DFT results

YPd6Sn4 [P-6m2], recoil-free γ-ray resonance absorption by tin-119; DFT-r2SCAN; mean isomer shift against CaSnO3 or SnO2: 1.69 mm/s
Sc2Pt5Al [Pbam]; DFT-r2SCAN; states at the Fermi level per eV per atom of its element (Sc 3d): 0.41; states at the Fermi level per eV per atom of its element (Pt 5d): 0.37; states at the Fermi level per eV per atom of its element (Al 3p): 0.31
Sr2Pt4InAs3 [P-4m2]; DFT-r2SCAN; colour CIELAB (L*): 75; colour CIELAB (a*): -2; colour CIELAB (b*): 13; colour CIELAB (C*): 13
Hf6ON [P-31c]; DFT-r2SCAN; interband ε2 (3 eV): 14; interband ε2 (5 eV): 7.1
2H-WSe2, chlorine–molybdenum defect pair (Cl_Se–Mo_W); DFT-HSE06; binding energy (positive if they attract) (Cl_Se(+1) + Mo_W(0) → Cl_Se–Mo_W(+1)): 0.05 eV; binding energy (positive if they attract) (Cl_Se(0) + Mo_W(0) → Cl_Se–Mo_W(0)): 0.32 eV
Rh2Ir [I4/mmm]; DFT-r2SCAN; plasma frequency: 9.22 eV; rms Fermi velocity: 6.55 ×10⁵ m/s; resistivity times mean free path: 4.02 ×10⁻¹⁶ Ω m²; lowest plasma frequency: 8.43 eV; highest plasma frequency: 9.59 eV; resistivity times mean free path along best axis: 3.72 ×10⁻¹⁶ Ω m²
hexagonal Ta3AlC2(0001)/cubic Na2Se(111) interface; r²SCAN+rVV10 with HSE06 band edges (remark: this method failed a lab check: a barrier's change between two metals on one substrate); electron barrier: 0.05 eV; hole barrier: 2.90 eV
SrAcCrO4 [I4mm]; r²SCAN+U; quadrupole coupling size (Cr): 10.4 MHz; highest NQR line (Cr): 5.18 MHz; field gradient Vzz (Ac): -23.0 ×10²¹ V/m²; field gradient's asymmetry (Ac): 0.00